{"compound": "Janus SnSSe", "method": "optB88-vdW", "unit-cell volume [Å³]": 75.12, "number of atoms in the cell": 3}
{"compound": "CdIn₂GeO₆", "space_group": "P6̄m2", "method": "DFT-PBE", "unit-cell volume [Å³]": 137.2, "number of atoms in the cell": 10}
{"compound": "chalcopyrite AgInSe₂", "method": "HSE06+D3", "volume of the conventional unit cell (Z = 4) [Å³]": 431.0, "volume per atom [Å³]": 26.94}
{"compound": "Cu2O", "space_group": "Pn-3m", "method": "DFT (LDA)", "volume of the unit cell (6 atoms) [Å³]": 73.13}
{"compound": "SrPd₅As₃", "space_group": "Cmcm", "method": "DFT-r2SCAN", "volume of the conventional unit cell (36 atoms) [Å³]": 666.7, "volume per atom [Å³]": 18.52}
{"compound": "In₄AlSb₃P₂", "space_group": "Cm", "method": "DFT (LDA)", "unit cell volume [Å³]": 577.8, "number of formula units Z": 2}
{"compound": "Li₂GeO₃", "space_group": "Cmc2₁", "method": "PBE0", "volume of the unit cell [Å³]": 254.9, "number of formula units Z": 4}
{"compound": "VS₂", "space_group": "P6₃mc", "method": "r2SCAN+D3(BJ)", "remark": "not the ground state; doubtful", "cell volume (Z = 2) [Å³]": 102.3}
{"compound": "Li₂RbPSe₃S", "space_group": "Cm", "method": "PET-OMat-S (machine-learned potential)", "unit cell volume [Å³]": 412.2, "number of atoms in the cell": 16}
{"compound": "Co₂PtNiAlSi", "space_group": "I2₁2₁2₁", "method": "DFT-HSE06", "unit cell volume [Å³]": 316.0, "number of formula units Z": 4}
{"compound": "CoNiSi₄", "space_group": "P4/mmm", "method": "MACE-MPA-0 (machine-learned potential)", "volume of the unit cell [Å³]": 78.82, "number of atoms in the cell": 6, "volume per atom [Å³]": 13.14}
{"compound": "V7Re", "space_group": "I4/mmm", "method": "AM05", "unit-cell volume (Z = 2) [Å³]": 211.0}
{"compound": "GeSi₃O₈", "space_group": "P3", "method": "DFT-PBEsol", "unit-cell volume [Å³]": 195.8, "number of formula units Z": 1}
{"compound": "Cd2PCl", "space_group": "I-42d", "method": "r2SCAN+rVV10", "cell volume [Å³]": 436.8, "number of atoms in the cell": 16}
{"compound": "Y2Br4ICl", "space_group": "Cm", "method": "r2SCAN+rVV10", "cell volume V [Å³]": 564.4, "number of atoms in the cell": 16, "volume per atom [Å³]": 35.27}
{"compound": "Hf₃P₄", "space_group": "I4̄3d", "method": "DFT-r2SCAN", "unit cell volume (Z = 4) [Å³]": 479.6}